Computed values

When Ni$_3$Sb (P6$_3$/mmc) is calculated with MACE-MPA-0 (machine-learned potential), the unit cell volume is 103.5 Å³ and the number of atoms in the cell is 8.